Calculated properties

When a self-trapped electron in Ba2ScSbO6 (space group Fm-3m) is calculated with DFT (r2SCAN), the self-trapping energy E_ST is 0.63 eV, the E_c − E_t is 2.02 eV and the lattice deformation energy is 1.39 eV.

We ran DFT (r2SCAN) on a small electron polaron in orthorhombic Lu2ZrO5 (space group Cmcm) and found that its self-trapping energy E_ST is 0.21 eV, its E_c − E_t is 1.22 eV, its lattice deformation energy is 1.01 eV and its hopping barrier is 0.21 eV.

We ran r2SCAN+rVV10 on a self-trapped electron in Nb2SiTe4 (space group P21/c) (remark: no self-trapped carrier was found) and found that its self-trapping energy E_ST is 0.00 eV.

We ran r2SCAN+rVV10 on a small electron polaron in orthorhombic RbAgSe4 (space group P212121) and found that its self-trapping energy E_ST is 0.23 eV, its E_c − E_t is 0.83 eV, its lattice deformation energy is 0.60 eV and its hopping barrier is 0.23 eV.

When a small electron polaron in hexagonal Ge3Sb2O9 (space group P63/m) is calculated with r2SCAN+rVV10, the self-trapping energy E_ST is 0.39 eV, the E_c − E_t is 2.48 eV, the lattice deformation energy is 2.09 eV and the hopping barrier is 0.39 eV.

We ran DFT (r2SCAN) on a self-trapped hole in BaPr2Sc2O7 (space group P42/mnm) and found that its self-trapping energy E_ST is 0.47 eV, its height of the level above the top of the valence band is 1.22 eV, its lattice deformation energy is 0.75 eV and its hopping barrier is 0.21 eV.

We ran DFT (r2SCAN) on a self-trapped hole in α-Al2O3 (space group R-3c) and found that its self-trapping energy E_ST is 0.81 eV, its height of the level above the top of the valence band is 2.37 eV, its lattice deformation energy is 1.56 eV and its hopping barrier is 0.05 eV.

We ran r2SCAN+rVV10 on a self-localized hole in triclinic Li2C6H4O8S2·2H2O (space group P-1) and found that its self-trapping energy E_ST is 0.73 eV and its hopping barrier is 0.31 eV.

We ran r2SCAN+rVV10 on a small electron polaron in monoclinic GeSiS3 (space group P21/c) and found that its self-trapping energy E_ST is 0.08 eV, its E_c − E_t is 1.54 eV and its lattice deformation energy is 1.46 eV.

We ran DFT (r2SCAN) on a small electron polaron in dolomite (CaMg(CO3)2) and found that its self-trapping energy E_ST is 1.54 eV, its E_c − E_t is 4.09 eV, its lattice deformation energy is 2.55 eV and its hopping barrier is 0.86 eV.